DFT results

crystal  symmetry  method  remark  result
KCuTe2 (potassium copper telluride)  #129  r²SCAN+rVV10, harmonic  -  upper-to-lower edge frequency ratio of the lowest phonon band gap (r2SCAN, 1 if no gap) 1; E_ZPE (r2SCAN) 18.6 meV/atom; vib. entropy (298 K, r2SCAN) 184.4 J/(mol K)
amorphous HfO2-SiO2-La2O3 (32.4 mol% SiO2 and 11.7 mol% La2O3, balance HfO2)  -  r²SCAN+rVV10  a learned potential made the glass  phonon entropy S_ph (T = 300 K) 2.36 k_B per atom; zero-point energy per atom 75.1 meV/atom
intermetallic Hf2MnNi9  #123  r2SCAN  -  hull distance 38 meV/atom; cohesion energy 5.18 eV/atom; electronic density of states at the Fermi level N(E_F) 0.39 per eV per atom; Sommerfeld constant without mass enhancement 11.2 mJ/(mol K²); density 10.7 g cm⁻³; formation energy with SOC -0.368 eV/atom
SrZnMnF6 (strontium zinc manganese fluoride)  #149  r²SCAN+U  -  heat capacity at constant volume (50 K) 46.8 J/(mol K); heat capacity at constant volume (100 K) 108.0 J/(mol K); heat capacity at constant volume (200 K) 174.6 J/(mol K); heat capacity at constant volume (298 K) 198.9 J/(mol K); heat capacity at constant volume (600 K) 217.8 J/(mol K); heat capacity at constant volume (1000 K) 222.3 J/(mol K)
Pd5HgP (palladium mercury phosphide)  #123  r2SCAN  -  hull distance 0.0 meV/atom; cohesion energy 3.89 eV/atom; electronic density of states at the Fermi level N(E_F) 0.35 per eV per atom; Sommerfeld constant without mass enhancement 5.74 mJ/(mol K²); density 11.57 g cm⁻³; formation energy with SOC -0.417 eV/atom
BaGeOF4  #57  r2SCAN  -  S_vib(50 K) 15.4 J/(mol K); S_vib(100 K) 48.3 J/(mol K); S_vib(200 K) 112.7 J/(mol K); S_vib(298 K) 164.5 J/(mol K); S_vib(600 K) 273.0 J/(mol K); S_vib(1000 K) 358.4 J/(mol K)
Y4ScSe5 (yttrium scandium selenide)  #87  r2SCAN  -  hull distance 19 meV/atom; cohesion energy 5.27 eV/atom; electronic density of states at the Fermi level N(E_F) 0.51 per eV per atom; Sommerfeld constant without mass enhancement 12.1 mJ/(mol K²); density 5.69 g cm⁻³
intermetallic SrPdBi  #109  r²SCAN+rVV10  -  hull distance 30 meV/atom; cohesion energy 3.78 eV/atom; electronic density of states at the Fermi level N(E_F) 0.37 per eV per atom; Sommerfeld constant without mass enhancement 2.64 mJ/(mol K²); density 7.87 g cm⁻³; formation energy with SOC -0.784 eV/atom